First-principles data

Crystal & Space group & System & Functional & Remark & E$_{form}$ [eV] \\
\hline
Ta3W2N5 & P-6m2 & neutral Ta vacancy (site 1 of 2), 40-atom cell, from the pure elements & OFR2 & doubtful: it includes the strain energy of another functional's geometry & 1.40 \\